Simulation summary

Q: What does DFT (r2SCAN) give for Rh$_2$MnHf [P4/mmm, no. 123]?
A: The magnetic moment per formula unit is 0.00 μB.

Task: estimate the DFT (r2SCAN) result for TaEuN$_2$ [Fd$\bar{3}$m, no. 227].
Answer: magnetic moment per formula unit 6.7 μB